We ran r2SCAN+U on copper nickel oxide (Cu₂NiO₂) (C2/c, no. 15) (calculated at 300 K) and found that its phononic part of the thermal conductivity is 5.5 W m⁻¹ K⁻¹, its lattice thermal conductivity κ_pure of isotopically pure material is 5.6 W m⁻¹ K⁻¹, its phonon thermal conductivity κph in grains of size 100 nm is 4.2 W m⁻¹ K⁻¹, its phonon thermal diffusivity Dph is 2.0 mm²/s, its isochoric heat capacity per unit volume is 2.69 MJ/(m³ K) and its heat-capacity-weighted anharmonic linewidth-to-frequency ratio in percent is 1.7.
When MnSn(BO₃)₂ (R3̄, no. 148) (calculated at 300 K) is calculated with r2SCAN+U, the phononic part of the thermal conductivity is 11 W m⁻¹ K⁻¹, the lattice thermal conductivity κ_pure of isotopically pure material is 11 W m⁻¹ K⁻¹, the phonon thermal conductivity κph in grains of size 100 nm is 6.8 W m⁻¹ K⁻¹, the phonon thermal diffusivity Dph is 4.2 mm²/s, the isochoric heat capacity per unit volume is 2.58 MJ/(m³ K) and the heat-capacity-weighted anharmonic linewidth-to-frequency ratio in percent is 1.2.
When cerium niobate (C2/c, no. 15) (calculated at 300 K) is calculated with r2SCAN+U, the phononic part of the thermal conductivity is 3.1 W m⁻¹ K⁻¹, the lattice thermal conductivity κ_pure of isotopically pure material is 3.1 W m⁻¹ K⁻¹, the phonon thermal conductivity κph in grains of size 100 nm is 2.5 W m⁻¹ K⁻¹, the phonon thermal diffusivity Dph is 1.3 mm²/s, the isochoric heat capacity per unit volume is 2.37 MJ/(m³ K) and the heat-capacity-weighted anharmonic linewidth-to-frequency ratio in percent is 3.4.
When BaAs2O6 (P-31m) (at 600 K) is calculated with r2SCAN, the phononic part of the thermal conductivity is 5.4 W m⁻¹ K⁻¹, the lattice thermal conductivity κ_pure of isotopically pure material is 5.4 W m⁻¹ K⁻¹, the phonon thermal conductivity κph in grains of size 100 nm is 4.5 W m⁻¹ K⁻¹, the phonon thermal diffusivity Dph is 2.0 mm²/s, the isochoric heat capacity per unit volume is 2.77 MJ/(m³ K) and the heat-capacity-weighted anharmonic linewidth-to-frequency ratio in percent is 2.4.